Computed values

[r2SCAN+rVV10] SnTe5 (space group C2/m): calculated band gap in the presence of spin-orbit coupling = 0.00 eV
[HSE06] Al2CTi6 (space group P4/mmm), cell parameters taken from Ti6Ga2C: calculated electronic band gap = 0.00 eV
[HSE06] MnN (space group I4/mmm), +1% biaxial strain in the (001) plane: magnetic moment = 0.00 μB/atom
[r²SCAN] La2Nb2O5S2 (space group I4/mmm): Nb quadrupolar coupling magnitude = 30.0 MHz, highest NQR transition frequency for Nb = 4.99 MHz, sulfur electric field gradient (Vzz) = 1.54 ×10²¹ V/m², ηQ(S) = 0.00, S quadrupolar coupling magnitude = 2.58 MHz, highest NQR transition frequency for S = 1.29 MHz
[r2SCAN+rVV10] C14H19N3 (space group P21): heat of formation = -0.05 eV atom⁻¹
[r²SCAN] Ag7Ga3 (space group C2/m): R at λ = 450 nm = 74 %, R at λ = 550 nm = 80 %, R at λ = 633 nm = 82 %, R at λ = 650 nm = 82 %
[r²SCAN] Al5Mo (space group P321): perceptual lightness L* = 79, CIE a* = 0.00, b* = 1, chroma (C*ab) = 1
[r2SCAN+rVV10] EuKS2 (space group R-3m): wavelength of the dip in R(λ) = 570 nm, reflectance at the local minimum of the reflection spectrum = 11 %
[r2SCAN+rVV10] CsTlPuTe3 (space group P21/m): average Bader volume of Cs = 40.1 Å^3, average Bader volume of Tl = 30.3 Å^3, average Bader volume of Pu = 22.5 Å^3, average Bader volume of Te = 48.1 Å^3
[r2SCAN+rVV10] Ba3P4(100) (Fdd2)/calcium scandate (001) (Pnma): shortest interfacial contact distance = 2.61 angstrom
[r2SCAN+rVV10] ZrTe (zirconium monotelluride) (space group P4/nmm): small-sphere absorption in water over the 400–700 nm range = 15 μm²/μm³, small-sphere absorption in water over the 700–1350 nm range = 8.0 μm²/μm³
[r2SCAN shifted to the HSE06 gap] GaRuF6 (space group R-3): photon energy hν at the 1 per micron onset of direct absorption = 2.85 eV, calculated energy difference ΔE (absorption onset minus band gap) = 0.05 eV, photon energy hν at the 10 per micron onset of direct absorption = 4.52 eV, direct-transition absorption coefficient α(589 nm) = 0.00 per μm, theoretical maximum power conversion efficiency of a 0.5 μm thick solar cell from direct absorption = 2.2 %
[r2SCAN+rVV10] C5H9NO6P2S (space group P-1): hole effective mass at 2° from the a axis = 2.9 m0, effective mass of holes at 7° to the ab-plane normal = 23 m0
[WC] ordered GaP0.75As0.25 (space group I-42m), Zn_{Ga}, x_Zn = 25%: calculated widest DOS gap near the Fermi level EF = 1.154 eV, calculated E_gap (HOMO-LUMO) = 0.000 eV [measured: GaP0.75As0.25 (alloy, F-43m): band gap = 2.12 eV (300 K, indirect, single-crystal epitaxial film, optical measurement)]
[r²SCAN] SiSe2 (space group I-4): volumetric mass density = 2.27 g/cm³, energy relative to competing phases = 28 meV/atom, cohesive energy = 3.74 eV atom⁻¹ [measured: SiSe2 (Ibam): density = 3.65 g/cm³; SiSe2 (phase not stated): cohesive energy = 3.61 eV per atom (heats of formation)]
[HSE06] P2Se7Zr (space group Fddd): calculated minimum vertical gap between the valence and conduction bands = 1.89 eV, calculated band gap in the presence of spin-orbit coupling = 1.72 eV
[r2SCAN+rVV10] Re2SeS3 (space group P-1): shortest Re–S bond length = 2.30 angstrom, shortest Re–Se bond length = 2.57 angstrom
[r2SCAN+rVV10] CeHfNa2Se4 (space group P2/m): average Bader volume of Na = 9.4 Å^3, average Bader volume of Ce = 20.8 Å^3, average Bader volume of Hf = 14.7 Å^3, average Bader volume of Se = 35.4 Å^3
[r2SCAN+rVV10] Ni(111) on SiO2(100) (rutile structure): equilibrium interfacial distance d0 = 1.92 angstrom
[r2SCAN+D3(BJ)] Pd3TeS2Se3 (space group P3m1): calculated electronic band gap = 0.00 eV
[r2SCAN shifted to the HSE06 gap] Gd2Ti2O7 (gadolinium titanate) (space group Cmc2_1): RI at 589 nm (along a) = 2.20, n (E ∥ b, λ = 589 nm) = 2.21, real part of the refractive index for E ∥ c at 589 nm = 2.20 [measured: Gd2Ti2O7 (Fd-3m): refractive index = 2.34 (film, approximate)]
[HSEsol+SOC] Au7Ni2 (space group P-31m), -1.5% uniaxial strain along [1-100]: mean density of states in a window of roughly ±0.2 eV centred on EF = 0.389 states/eV per atom
[r²SCAN] ordered K0.5Li0.5NH2SO3 (space group P2_1): total (electronic + ionic) dielectric constant = 4.8
[r²SCAN] Co3PW2 (space group P6_3/mmc): unscreened Drude plasma frequency ħω_p = 3.11 eV, lowest unscreened intraband plasma energy over electric-field directions = 2.92 eV, solar absorptance of an opaque sample = 40 %, luminous transmittance T_lum for a 10 nm thin film = 17 %, width of the hyperbolic region = 0.00 eV, average interband ε₂ between 800 and 2500 nm = 52
[r2SCAN+rVV10] yttrium orthosilicate (11-1) (C2/c)/rhodium(111) (Fm-3m) (remark: this method missed its lab check): out-of-plane static dielectric constant of the film = 11.5
[r2SCAN+U+rVV10 shifted to the HSE06 gap] Br6CrIn2Sr (space group P-1): long-wavelength limit of the optical refractive index n∞ = 1.94, electronic dielectric constant = 3.78, refractive index at 589 nm = 2.00, zero-frequency electronic birefringence Δn(0) = 0.045, refractive-index anisotropy at 589 nm = 0.050, Abbe's number = 23
[r2SCAN+rVV10] C11H9N5O (space group P21): oxygen electric field gradient (Vzz) = -13.7 ×10²¹ V/m², ηQ(O) = 0.42, O quadrupolar coupling magnitude = 8.46 MHz, highest NQR transition frequency for O = 2.46 MHz
[r2SCAN+U] CuO5PdSr2 (space group Cmc2_1): hull distance = 74 meV/atom, volumetric mass density = 6.00 g/cm³
[r²SCAN] O6PaRb6 (space group R-3): N(EF) with SOC = 0.48 per eV per atom
[r²SCAN] NiPt (space group I41/amd): ⟨q_Bader⟩(Ni) = 0.38 e, ⟨q_Bader⟩(Pt) = -0.38 e
[r²SCAN] Ga3Nb12Zn (space group Pmmm): V/N = 17.1 A^3/atom
[optB88-vdW] Ca3MgTe4 (space group Pm-3m): heat of formation = -1.58 eV atom⁻¹